Calculated properties

Compound  Symmetry  Functional  Result
PtTe  R3̄m  rev-vdW-DF2  unit cell volume (hexagonal axes, Z = 6) 278.1 Å³; volume per atom 23.18 Å³
Al2CS  P3m1  PBEsol  conventional cell volume (4 atoms) 61.58 Å³
Sr₂HfTiO₆  C2/m  r2SCANh  cell volume V (20 atoms) 254.2 Å³
ScPd₂Cd  Fm3̄m  r2SCAN  conventional cell volume 277.4 Å³; number of formula units Z 4
Cu₁₆In₇BO₃₂  C2  r2SCAN+U  conventional cell volume (112 atoms) 1145 Å³; volume per atom 10.22 Å³
In3BN2P2  P-4m2  PBEsol  unit cell volume 132.0 Å³; number of atoms in the cell 8
Ge₄SSe₇  P3m1  r2SCAN+rVV10  unit cell volume 271.1 Å³; number of formula units Z 1
SrIn₂I₄  C2/m  TM  unit cell volume 575.0 Å³; number of atoms in the cell 14